According to DFT (PBEsol), ordered Na0.5Cs0.5SrCl3 (R3) has an ε(0) of 7.